Within r²SCAN, PtRhNiAl3 (P4mm) is found to have a theoretical band gap of 0.00 eV.
LiSi₂B (P4₂/nmc) was studied in r²SCAN, where its electronic permittivity equals 14.6, its ionic permittivity equals 3.84, its refractive index equals 3.82, its birefringence equals 0.257, its reflectance below the gap equals 0.343 and its electronic polarisability equals 10.0 Å³ per formula unit.
the TbAs (100)/YInO₃ (101̄0) interface was studied in r2SCAN+rVV10 with HSE06 band edges (remark: this method failed a lab check: a barrier's change between two metals on one substrate; 4f levels left out), where its electron barrier equals 0.410 eV and its hole barrier equals 3.16 eV.
HoPdGa (Pnma) was studied in r²SCAN (remark: 4f levels left out), where its theoretical band gap equals 0.00 eV.
In₂PaTaO₈ (Cmmm) was studied in r²SCAN, where its nearest neighbours (Ta–O) equals 1.98 Å, its nearest neighbours (Pa–O) equals 2.10 Å and its nearest neighbours (In–O) equals 2.15 Å.
Within GGA-PBEsol, the (101) surface of CaNi2Cu4 (I4/mmm) (3.8 Å film) is found to have a surface energy of 1.83 J/m2.
VNi₉Zn₂ (P4/mmm) was studied in r²SCAN, where its nearest neighbours (Ni–Ni) equals 2.46 Å, its nearest neighbours (V–Ni) equals 2.46 Å and its nearest neighbours (Ni–Zn) equals 2.49 Å.
Within r²SCAN, LaYRhAl₄Si₂ (I4mm) is found to have a volume of 19.6 Å³/atom.
Within r2SCAN+rVV10, a-Hf-Al-O (cation ratio Hf:Al = 51:49) (remark: a learned potential made the glass) is found to have a density of 7.04 g/cm³.
Within rSCAN, BaNiGe (P4/nmm) (remark: doubtful: it includes the strain energy of another functional's geometry) is found to have a formation energy of -0.50 eV/atom.
Within r²SCAN, Ca₃Ag₃Sb₂As (P6̄2m) is found to have a states at the Fermi level of 0.004 per eV per atom.
Nb₄AlSnC₂ (P6̄m2) was studied in BEEF-vdW, where its density of states within about 0.4 eV of the Fermi level equals 0.476 states/eV per atom.